DFT results

Calculations on Sb₂OTe₂ in R3̄m with r2SCAN+D4 yield a formation energy of -0.28 eV/atom.
With HSE, we obtain for RbScIn₂Br₆ in R3̄ a calculated band gap of 3.63 eV.
With r2SCAN with spin–orbit coupling, we obtain for VCoRhGa in F4̄3m an orbital moments (spins along a, V) of 0.003 μB, an orbital moments (spins along a, Co) of 0.037 μB and an orbital moments (spins along a, Rh) of -0.007 μB.
With r²SCAN, we obtain for the (20-1) surface of Sr2Sb2O2S3 in C2/m (ending in S over Sb) a surface energy of 0.34 J/m2.
With r²SCAN, we obtain for TaNb2W2Mo4 in C2/m a permittivity at 633 nm (ε1) of -3.8 and a permittivity at 633 nm (ε2) of 26.
With r2SCAN+rVV10, we obtain for CaBiS2F in P4/nmm a formation energy of -1.99 eV/atom.
With r²SCAN, we obtain for Mg2Cu3Si in P63/mmc a plasma energy of 5.4 eV, a root mean square Fermi speed of 0.87 ×10⁶ m/s, a coupling weighted logarithmic mean phonon energy of 24 meV, a coupling weighted root mean square phonon energy of 27 meV, a lambda times mean square phonon energy of 150 meV² and a phonon energy below which half of lambda lies of 26 meV.
Calculations on monoclinic boron trisulfide with r²SCAN yield a formation energy of -0.49 eV/atom. As measured, it has a formation enthalpy of -60.4 kcal/mol (298.15 K, crystalline).